Task: estimate the DFT-r2SCAN result for τ-boride Co₂₀Al₃B₆.
Answer: 1/α at 30.4 nm (TDDFT) 20.3 nm, 1/α at 58.4 nm (TDDFT) 7.1 nm, TD-DFT reflectivity R at λ = 30.4 nm 1.04 % and TD-DFT reflectivity R at λ = 58.4 nm 20.5 %